At the r²SCAN+rVV10 level, Sn2MoO7 (P2_1/c) shows a unit-cell volume of 470.8 Å³, a number of atoms in the cell of 40 and a volume per atom of 11.77 Å³.